Crystal, Space group, System, Method, Remark, Result, measured
Gd2ZrO5, Cmcm, -, DFT-HSE06, -, calculated min. direct gap 5.59 eV, -
VF4, Cmmm, -, DFT-HSE06, -, largest sphere-integrated V moment magnitude 0.76 μ_B, -
Zr2Ti4Cu3N3, C2/c, -, DFT-r2SCAN, -, EFG V_zz (Zr) 4.70 ×10²¹ V/m²; asymmetry parameter η of the Zr EFG tensor 0.31; absolute value of eQV_zz/h at the zirconium nucleus 20.0 MHz; Zr NQR frequency ν_NQR (highest line) 5.88 MHz, -
Ag2CdGeSe2S2, C2, -, r²SCAN+rVV10, -, formation energy -0.38 eV atom⁻¹, -
Nb3Ga2 on Ge(001), -, -, DFT-r2SCAN, -, interface energy per unit area 1.16 J m⁻², -
Fe3Co, P4/mmm, (110) surface plane, DFT-r2SCAN, -, surface formation energy 2.79 J m⁻², -
K2Tc3S6, C2/c, -, DFT-r2SCAN, -, single-crystal elastic constant C11 71.1 GPa; single-crystal elastic constant C12 24.5 GPa; single-crystal elastic constant C13 16.0 GPa; single-crystal elastic constant C22 55.2 GPa; single-crystal elastic constant C23 30.5 GPa; single-crystal elastic constant C33 77.6 GPa, -
NaAsS2, C2/c, "(001) surface plane, 5.5 Å thick", DFT-PBEsol, -, surface electron affinity (EA) 4.25 eV, -
Y3Rh4Ga2, C2/m, -, DFT-r2SCAN, "metallic, and in good metals electrons carry most of the heat", bulk modulus divided by modulus of rigidity 3.35; longitudinal elastic wave velocity (v_l) 4.54 km/s; shear sound velocity 2.10 km/s; mean sound speed 2.36 km/s; Debye temperature θ_D 262 K; lower limit of lattice thermal conductivity 0.67 W/(m·K), -
Y2MgZn16, R3m, -, DFT-r2SCAN, "metallic, and in good metals electrons carry most of the heat", bulk modulus divided by modulus of rigidity 1.52; longitudinal elastic wave velocity (v_l) 4.96 km/s; shear sound velocity 2.94 km/s; mean sound speed 3.25 km/s; Debye temperature θ_D 387 K; lower limit of lattice thermal conductivity 0.96 W/(m·K), -
WMoSe4, Cmm2, -, r²SCAN+rVV10, elastically unstable, mass density 7.85 g/cm3, -
BaCu2Zn2As3, Cmcm, -, DFT-r2SCAN, -, interband ε_2 at 0.5 eV 25; interband ε_2 at 0.75 eV 15; interband ε_2 at 1 eV 11; interband ε_2 at 1.25 eV 5.3; interband ε_2 at 1.5 eV 3.7; interband ε_2 at 2 eV 5.6, -
HgCr2Se4, Fd-3m, -, optB88-vdW, -, longitudinal wave velocity v_l 3.89 km/s; shear sound velocity 1.87 km/s; Debye temperature θ_D 218 K, "Debye temperature = 540 K (spinel, high temperature range)"
HfCr2Al5, C2/m, "neutral Hf-on-Al antisite (next to 8 Al and 4 Hf), 32-atom supercell, referenced to the pure elements", DFT-r2SCAN, -, E_form 1.14 eV, -
KSn2Cl5, I4/mcm, -, r²SCAN+rVV10, -, ∂E_g/∂p -87.5 meV/GPa; calculated volume deformation potential of the band gap a_V 1.55 eV; calculated a_V (lowest direct gap) 1.01 eV; bulk modulus of elasticity 17.7 GPa, -
Y3Ru2Ge3, Cmcm, -, DFT-r2SCAN, -, lightness (L*) 72; a* value 1; CIE 1976 b* coordinate 0.00; CIELAB chroma C* 1, -
Be2PN3, Cmc21, holes, r²SCAN + SOC, -, (S²σ/τ)_max at T = 300 K 9.1 ×10¹⁰ W/(m K² s); (S²σ/τ)_max at T = 600 K 35 ×10¹⁰ W/(m K² s); (S²σ/τ)_max at T = 900 K 58 ×10¹⁰ W/(m K² s), -
KLi4NbO5, P-1, -, DFT-r2SCAN, -, m_e* 6.20 mₑ, -
In4Pd6SnPb, C2/m, -, PET-OMat-S (machine-learned potential), -, arithmetic mean of the Voigt and Reuss shear moduli 18.88 GPa; polycrystalline Young's modulus (Hill) 53.07 GPa; Poisson's ratio from the Hill-averaged bulk and shear moduli 0.406; longitudinal sound speed in the polycrystalline material 3.377 km/s; transverse wave speed c_T in a polycrystalline solid 1.345 km/s; Debye characteristic temperature from elastic data 170.4 K, -
cubic GeSe, -, electron carriers, r²SCAN + SOC, "The undoped crystal's own electrons and holes change the coefficient by 10 μV/K or more up to 10¹⁹ per cm³ at 300 K, up to 10¹⁹ at 600 K and up to 10²⁰ at 900 K, and the second set's often at heavier doping and lower temperature too. Those values, of which some even have their sign reversed, hang on the gap, and on giving electrons and holes the same relaxation time. r2SCAN usually makes a gap too narrow. HSE06 gives these bands a gap of 0.14 eV", (S²σ/τ)_max at T = 300 K 40 ×10¹⁰ W/(m K² s); (S²σ/τ)_max at T = 600 K 160 ×10¹⁰ W/(m K² s); (S²σ/τ)_max at T = 900 K 340 ×10¹⁰ W/(m K² s), -
Rb2PbCd2Se4, C2/m, -, r²SCAN shifted to the HSE06 gap + SOC, -, calculated onset energy in excess of the band gap E_g 0.34 eV; lowest photon energy with direct absorption coefficient α_dir ≥ 10 μm⁻¹ 2.73 eV; 589 nm absorption coefficient due to k-conserving transitions 0.00 per μm; ideal PCE at 0.5 μm absorber thickness (direct transitions only) 13.0 %, -
LiCa2InO4, P2/m, -, DFT-r2SCAN, -, EFG V_zz (Li) 0.073 ×10²¹ V/m²; asymmetry parameter η of the Li EFG tensor 0.95; absolute value of eQV_zz/h at the lithium nucleus 0.071 MHz; Li NQR frequency ν_NQR (highest line) 0.040 MHz; EFG V_zz (In) -11.9 ×10²¹ V/m²; asymmetry parameter η of the In EFG tensor 0.22, -
Ga6Te4SeS, Cm, "sheet, 1 layer", N12, doubtful, VBM depth below vacuum 5.06 eV, -
La3ScO6, R-3, -, DFT-r2SCAN, -, ε(0) 18.2, -